Calculated properties

K3B12H12Br [R-3m, No. 166], electrons; r²SCAN with spin–orbit coupling; Seebeck coefficient at 900 K and a carrier concentration of 1e+18 cm⁻³ -535 uV/K; Seebeck coefficient at 900 K and a carrier concentration of 1e+19 cm⁻³ -339 uV/K; Seebeck coefficient at 900 K and a carrier concentration of 1e+20 cm⁻³ -159 uV/K
CsK2ScP2O8 [P-3m1, No. 164], electrons; r²SCAN with spin–orbit coupling; Seebeck coefficient at 900 K and a carrier concentration of 1e+18 cm⁻³ -756 uV/K; Seebeck coefficient at 900 K and a carrier concentration of 1e+19 cm⁻³ -558 uV/K; Seebeck coefficient at 900 K and a carrier concentration of 1e+20 cm⁻³ -363 uV/K; Seebeck coefficient at 900 K and a carrier concentration of 1e+21 cm⁻³ -191 uV/K
magnesium cadmium oxide (MgCd4O5) [I4/m, No. 87], holes; HSE06 with spin–orbit coupling; Seebeck coefficient at 900 K and a carrier concentration of 1e+18 cm⁻³ 826 uV/K; Seebeck coefficient at 900 K and a carrier concentration of 1e+19 cm⁻³ 640 uV/K; Seebeck coefficient at 900 K and a carrier concentration of 1e+20 cm⁻³ 442 uV/K; Seebeck coefficient at 900 K and a carrier concentration of 1e+21 cm⁻³ 244 uV/K
Li2CaSiO4 [I-42m], holes; HSE06 with spin–orbit coupling; Seebeck coefficient at 900 K and a carrier concentration of 1e+18 cm⁻³ 848 uV/K; Seebeck coefficient at 900 K and a carrier concentration of 1e+19 cm⁻³ 649 uV/K; Seebeck coefficient at 900 K and a carrier concentration of 1e+20 cm⁻³ 452 uV/K; Seebeck coefficient at 900 K and a carrier concentration of 1e+21 cm⁻³ 264 uV/K
GeSbTe3 [R-3], holes; r²SCAN with spin–orbit coupling (remark: The undoped crystal's own electrons and holes change the coefficient by 10 μV/K or more up to 10¹⁸ per cm³ at 300 K, up to 10¹⁹ at 600 K and up to 10²⁰ at 900 K, and the second set's often at heavier doping and lower temperature too. Those values, of which some even have their sign reversed, hang on the gap, and on giving electrons and holes the same relaxation time. r2SCAN usually makes a gap too narrow. HSE06 gives these bands a gap of 0.34 eV); Seebeck coefficient at 900 K and a carrier concentration of 1e+18 cm⁻³ -46 uV/K; Seebeck coefficient at 900 K and a carrier concentration of 1e+19 cm⁻³ 87 uV/K; Seebeck coefficient at 900 K and a carrier concentration of 1e+20 cm⁻³ 235 uV/K; Seebeck coefficient at 900 K and a carrier concentration of 1e+21 cm⁻³ 79 uV/K
Ta2NiRuSn2 intermetallic [I-42d, No. 122], electrons; r²SCAN with spin–orbit coupling (remark: The undoped crystal's own electrons and holes change the coefficient by 10 μV/K or more up to 10¹⁹ per cm³ at 600 K and up to 10¹⁹ at 900 K, and the second set's often at heavier doping and lower temperature too. Those values hang on the gap, and on giving electrons and holes the same relaxation time. HSE06 gives these bands a gap of 0.64 eV); Seebeck coefficient at 900 K and a carrier concentration of 1e+18 cm⁻³ -101 uV/K; Seebeck coefficient at 900 K and a carrier concentration of 1e+19 cm⁻³ -218 uV/K; Seebeck coefficient at 900 K and a carrier concentration of 1e+20 cm⁻³ -265 uV/K; Seebeck coefficient at 900 K and a carrier concentration of 1e+21 cm⁻³ -107 uV/K
magnesium mercury zinc selenide (Mg2HgZn2Se5) [I-4m2, No. 119], electrons; r²SCAN with spin–orbit coupling; Seebeck coefficient at 900 K and a carrier concentration of 1e+18 cm⁻³ -407 uV/K; Seebeck coefficient at 900 K and a carrier concentration of 1e+19 cm⁻³ -217 uV/K; Seebeck coefficient at 900 K and a carrier concentration of 1e+20 cm⁻³ -74 uV/K
lithium tantalum oxide (Li5TaO5) [C2/c, No. 15], electrons; HSE06 with spin–orbit coupling; Seebeck coefficient at 900 K and a carrier concentration of 1e+18 cm⁻³ -602 uV/K; Seebeck coefficient at 900 K and a carrier concentration of 1e+19 cm⁻³ -405 uV/K; Seebeck coefficient at 900 K and a carrier concentration of 1e+20 cm⁻³ -214 uV/K; Seebeck coefficient at 900 K and a carrier concentration of 1e+21 cm⁻³ -71 uV/K
α-B2O3 [P3121], electrons; r²SCAN with spin–orbit coupling; Seebeck coefficient at 900 K and a carrier concentration of 1e+18 cm⁻³ -784 uV/K; Seebeck coefficient at 900 K and a carrier concentration of 1e+19 cm⁻³ -586 uV/K; Seebeck coefficient at 900 K and a carrier concentration of 1e+20 cm⁻³ -389 uV/K; Seebeck coefficient at 900 K and a carrier concentration of 1e+21 cm⁻³ -198 uV/K
Sr7ZrB6O18 [R-3, No. 148], electrons; r²SCAN with spin–orbit coupling; Seebeck coefficient at 900 K and a carrier concentration of 1e+18 cm⁻³ -712 uV/K; Seebeck coefficient at 900 K and a carrier concentration of 1e+19 cm⁻³ -514 uV/K; Seebeck coefficient at 900 K and a carrier concentration of 1e+20 cm⁻³ -316 uV/K; Seebeck coefficient at 900 K and a carrier concentration of 1e+21 cm⁻³ -122 uV/K
ZrK2Si3O9 [P6_3/m, No. 176], electrons; HSE06 with spin–orbit coupling; Seebeck coefficient at 900 K and a carrier concentration of 1e+18 cm⁻³ -610 uV/K; Seebeck coefficient at 900 K and a carrier concentration of 1e+19 cm⁻³ -414 uV/K; Seebeck coefficient at 900 K and a carrier concentration of 1e+20 cm⁻³ -234 uV/K; Seebeck coefficient at 900 K and a carrier concentration of 1e+21 cm⁻³ -122 uV/K
C18H24CdN10O6 [P-1, No. 2], holes; r²SCAN with spin–orbit coupling (remark: The holes are so heavy that they may hop rather than move in bands, which the calculation assumes); Seebeck coefficient at 900 K and a carrier concentration of 1e+18 cm⁻³ 763 uV/K; Seebeck coefficient at 900 K and a carrier concentration of 1e+19 cm⁻³ 565 uV/K; Seebeck coefficient at 900 K and a carrier concentration of 1e+20 cm⁻³ 366 uV/K; Seebeck coefficient at 900 K and a carrier concentration of 1e+21 cm⁻³ 170 uV/K
stephanite (Ag5SbS4), electrons; r²SCAN with spin–orbit coupling (remark: The undoped crystal's own electrons and holes change the coefficient by 10 μV/K or more up to 10¹⁸ per cm³ at 900 K, and the second set's often at heavier doping and lower temperature too. Those values hang on the gap, and on giving electrons and holes the same relaxation time. r2SCAN usually makes a gap too narrow. HSE06 gives these bands a gap of 1.54 eV); Seebeck coefficient at 900 K and a carrier concentration of 1e+18 cm⁻³ -517 uV/K; Seebeck coefficient at 900 K and a carrier concentration of 1e+19 cm⁻³ -343 uV/K; Seebeck coefficient at 900 K and a carrier concentration of 1e+20 cm⁻³ -183 uV/K; Seebeck coefficient at 900 K and a carrier concentration of 1e+21 cm⁻³ -79 uV/K
orthorhombic SiP [Cmc2_1, No. 36], electrons; r²SCAN with spin–orbit coupling; Seebeck coefficient at 900 K and a carrier concentration of 1e+18 cm⁻³ -726 uV/K; Seebeck coefficient at 900 K and a carrier concentration of 1e+19 cm⁻³ -528 uV/K; Seebeck coefficient at 900 K and a carrier concentration of 1e+20 cm⁻³ -332 uV/K; Seebeck coefficient at 900 K and a carrier concentration of 1e+21 cm⁻³ -152 uV/K
SnAg2Se2S [Cmc2_1, No. 36], holes; HSE06 with spin–orbit coupling; Seebeck coefficient at 900 K and a carrier concentration of 1e+18 cm⁻³ 144 uV/K; Seebeck coefficient at 900 K and a carrier concentration of 1e+19 cm⁻³ 524 uV/K; Seebeck coefficient at 900 K and a carrier concentration of 1e+20 cm⁻³ 339 uV/K; Seebeck coefficient at 900 K and a carrier concentration of 1e+21 cm⁻³ 153 uV/K
ZnSc2S4 [Fd-3m], electrons; r²SCAN with spin–orbit coupling (remark: The undoped crystal's own electrons and holes change the coefficient by 10 μV/K or more up to 10¹⁸ per cm³ at 900 K, and the second set's often at heavier doping and lower temperature too. Those values hang on the gap, and on giving electrons and holes the same relaxation time. r2SCAN usually makes a gap too narrow. HSE06 gives these bands a gap of 1.53 eV); Seebeck coefficient at 900 K and a carrier concentration of 1e+18 cm⁻³ -460 uV/K; Seebeck coefficient at 900 K and a carrier concentration of 1e+19 cm⁻³ -300 uV/K; Seebeck coefficient at 900 K and a carrier concentration of 1e+20 cm⁻³ -131 uV/K
BaSr3O4 [Cmmm], holes; r²SCAN with spin–orbit coupling; Seebeck coefficient at 900 K and a carrier concentration of 1e+18 cm⁻³ 864 uV/K; Seebeck coefficient at 900 K and a carrier concentration of 1e+19 cm⁻³ 666 uV/K; Seebeck coefficient at 900 K and a carrier concentration of 1e+20 cm⁻³ 468 uV/K; Seebeck coefficient at 900 K and a carrier concentration of 1e+21 cm⁻³ 276 uV/K
zirconium titanium oxide (ZrTiO4) [P1, No. 1], holes; HSE06 with spin–orbit coupling; Seebeck coefficient at 900 K and a carrier concentration of 1e+18 cm⁻³ 808 uV/K; Seebeck coefficient at 900 K and a carrier concentration of 1e+19 cm⁻³ 610 uV/K; Seebeck coefficient at 900 K and a carrier concentration of 1e+20 cm⁻³ 412 uV/K; Seebeck coefficient at 900 K and a carrier concentration of 1e+21 cm⁻³ 224 uV/K
GeSi3 [P-4m2, No. 115], electrons; HSE06 with spin–orbit coupling; Seebeck coefficient at 900 K and a carrier concentration of 1e+18 cm⁻³ -530 uV/K; Seebeck coefficient at 900 K and a carrier concentration of 1e+19 cm⁻³ -414 uV/K; Seebeck coefficient at 900 K and a carrier concentration of 1e+20 cm⁻³ -237 uV/K; Seebeck coefficient at 900 K and a carrier concentration of 1e+21 cm⁻³ -109 uV/K
Y4Na5Si4O16F [I-4, No. 82], holes; HSE06 with spin–orbit coupling (remark: The holes are so heavy that they may hop rather than move in bands, which the calculation assumes); Seebeck coefficient at 900 K and a carrier concentration of 1e+18 cm⁻³ 867 uV/K; Seebeck coefficient at 900 K and a carrier concentration of 1e+19 cm⁻³ 668 uV/K; Seebeck coefficient at 900 K and a carrier concentration of 1e+20 cm⁻³ 470 uV/K; Seebeck coefficient at 900 K and a carrier concentration of 1e+21 cm⁻³ 271 uV/K
silver aluminum selenide (AgAl5Se8) [P-42m, No. 111], holes; HSE06 with spin–orbit coupling; Seebeck coefficient at 900 K and a carrier concentration of 1e+18 cm⁻³ 725 uV/K; Seebeck coefficient at 900 K and a carrier concentration of 1e+19 cm⁻³ 527 uV/K; Seebeck coefficient at 900 K and a carrier concentration of 1e+20 cm⁻³ 329 uV/K; Seebeck coefficient at 900 K and a carrier concentration of 1e+21 cm⁻³ 135 uV/K
CuSbF6 [Fm-3m], electrons; HSE06 with spin–orbit coupling; Seebeck coefficient at 900 K and a carrier concentration of 1e+18 cm⁻³ -171 uV/K; Seebeck coefficient at 900 K and a carrier concentration of 1e+19 cm⁻³ -183 uV/K; Seebeck coefficient at 900 K and a carrier concentration of 1e+20 cm⁻³ -165 uV/K
mercury gold fluoride (HgAu2F8) [P4/mcc, No. 124], holes; HSE06 with spin–orbit coupling; Seebeck coefficient at 900 K and a carrier concentration of 1e+18 cm⁻³ 844 uV/K; Seebeck coefficient at 900 K and a carrier concentration of 1e+19 cm⁻³ 646 uV/K; Seebeck coefficient at 900 K and a carrier concentration of 1e+20 cm⁻³ 448 uV/K; Seebeck coefficient at 900 K and a carrier concentration of 1e+21 cm⁻³ 252 uV/K
orthorhombic Nb2BaO6 [C222_1, No. 20], holes; HSE06 with spin–orbit coupling (remark: The holes are so heavy that they may hop rather than move in bands, which the calculation assumes); Seebeck coefficient at 900 K and a carrier concentration of 1e+18 cm⁻³ 819 uV/K; Seebeck coefficient at 900 K and a carrier concentration of 1e+19 cm⁻³ 621 uV/K; Seebeck coefficient at 900 K and a carrier concentration of 1e+20 cm⁻³ 423 uV/K; Seebeck coefficient at 900 K and a carrier concentration of 1e+21 cm⁻³ 226 uV/K
Ge3F8 [P2_1/c, No. 14], holes; HSE06 with spin–orbit coupling; Seebeck coefficient at 900 K and a carrier concentration of 1e+18 cm⁻³ 784 uV/K; Seebeck coefficient at 900 K and a carrier concentration of 1e+19 cm⁻³ 586 uV/K; Seebeck coefficient at 900 K and a carrier concentration of 1e+20 cm⁻³ 388 uV/K; Seebeck coefficient at 900 K and a carrier concentration of 1e+21 cm⁻³ 194 uV/K
zinc-blende CdSe, holes; HSE06 with spin–orbit coupling; Seebeck coefficient at 900 K and a carrier concentration of 1e+18 cm⁻³ 668 uV/K; Seebeck coefficient at 900 K and a carrier concentration of 1e+19 cm⁻³ 470 uV/K; Seebeck coefficient at 900 K and a carrier concentration of 1e+20 cm⁻³ 279 uV/K; Seebeck coefficient at 900 K and a carrier concentration of 1e+21 cm⁻³ 129 uV/K
brannerite-type V2ZnO6, electrons; HSE06 with spin–orbit coupling; Seebeck coefficient at 900 K and a carrier concentration of 1e+18 cm⁻³ -882 uV/K; Seebeck coefficient at 900 K and a carrier concentration of 1e+19 cm⁻³ -684 uV/K; Seebeck coefficient at 900 K and a carrier concentration of 1e+20 cm⁻³ -486 uV/K; Seebeck coefficient at 900 K and a carrier concentration of 1e+21 cm⁻³ -288 uV/K
Mg2Ca2GeSi [P4mm, No. 99], holes; r²SCAN with spin–orbit coupling (remark: The undoped crystal's own electrons and holes change the coefficient by 10 μV/K or more up to 10¹⁸ per cm³ at 300 K, up to 10¹⁹ at 600 K and up to 10²⁰ at 900 K, and the second set's often at heavier doping and lower temperature too. Those values hang on the gap, and on giving electrons and holes the same relaxation time. r2SCAN usually makes a gap too narrow. HSE06 gives these bands a gap of 0.45 eV); Seebeck coefficient at 900 K and a carrier concentration of 1e+18 cm⁻³ 51 uV/K; Seebeck coefficient at 900 K and a carrier concentration of 1e+19 cm⁻³ 84 uV/K; Seebeck coefficient at 900 K and a carrier concentration of 1e+20 cm⁻³ 218 uV/K; Seebeck coefficient at 900 K and a carrier concentration of 1e+21 cm⁻³ 93 uV/K
praseodymium palladium phosphide (PrPdP) [P6_3/mmc, No. 194], holes; DFT-HSE06; Seebeck coefficient at 900 K and a carrier concentration of 1e+18 cm⁻³ -19 uV/K; Seebeck coefficient at 900 K and a carrier concentration of 1e+19 cm⁻³ -19 uV/K; Seebeck coefficient at 900 K and a carrier concentration of 1e+20 cm⁻³ -18 uV/K; Seebeck coefficient at 900 K and a carrier concentration of 1e+21 cm⁻³ -3 uV/K
K2NaN3H6 [P4_2/m, No. 84], electrons; r²SCAN with spin–orbit coupling; Seebeck coefficient at 900 K and a carrier concentration of 1e+18 cm⁻³ -546 uV/K; Seebeck coefficient at 900 K and a carrier concentration of 1e+19 cm⁻³ -349 uV/K; Seebeck coefficient at 900 K and a carrier concentration of 1e+20 cm⁻³ -166 uV/K
MgZn2Se3 [Cc], holes; HSE06 with spin–orbit coupling; Seebeck coefficient at 900 K and a carrier concentration of 1e+18 cm⁻³ 692 uV/K; Seebeck coefficient at 900 K and a carrier concentration of 1e+19 cm⁻³ 494 uV/K; Seebeck coefficient at 900 K and a carrier concentration of 1e+20 cm⁻³ 300 uV/K; Seebeck coefficient at 900 K and a carrier concentration of 1e+21 cm⁻³ 135 uV/K
stannite SnZnCu2Se4, electrons; r²SCAN with spin–orbit coupling (remark: The undoped crystal's own electrons and holes change the coefficient by 10 μV/K or more up to 10¹⁸ per cm³ at 300 K, up to 10¹⁹ at 600 K and up to 10²⁰ at 900 K, and the second set's often at heavier doping and lower temperature too. Those values hang on the gap, and on giving electrons and holes the same relaxation time. r2SCAN usually makes a gap too narrow. HSE06 gives these bands a gap of 0.57 eV); Seebeck coefficient at 900 K and a carrier concentration of 1e+18 cm⁻³ -60 uV/K; Seebeck coefficient at 900 K and a carrier concentration of 1e+19 cm⁻³ -81 uV/K; Seebeck coefficient at 900 K and a carrier concentration of 1e+20 cm⁻³ -140 uV/K